Computed values

| compound | space group | system | method | result | measured |
|---|---|---|---|---|---|
| Ga1 N1 | - | +2.4% strain along [1-100], no Poisson relaxation | HSE | calculated smallest direct gap 2.974 eV | unstrained Ga1 N1 (hexagonal, P63mc): band gap = 3.44 eV (298 K) |
| Pb4SSe2Te | P2/m | at 1.5 GPa | B1WC | calculated smallest direct gap 0.665 eV | - |
| MgLu2HfO6 | R3 | - | HSE | calculated smallest direct gap 6.370 eV; median energy of the optical transitions 11.20 eV | - |
| orthorhombic perovskite SrZrO3 | Pnma | ε_biax = -1% in the (001) plane | GW (G0W0 from r²SCAN) | calculated smallest direct gap 5.561 eV | - |
| C5H8Se3 | C2/c | with the lattice vectors of C5H8Te3 | HSE06+D3 | calculated smallest direct gap 2.771 eV; hole mass (harmonic mean over directions) 3.524 m_e | - |
| TiSi4C5 | I-4 | +1.2% biaxial strain in the (001) plane | BLYP | calculated smallest direct gap 2.226 eV | - |
| Br1 Cs2 F1 | R-3m | - | evGW@r²SCAN | calculated smallest direct gap 7.905 eV | - |
| C9H6FeO8 | P-1 | at 1 GPa | r²SCAN+rVV10 | calculated smallest direct gap 2.595 eV | - |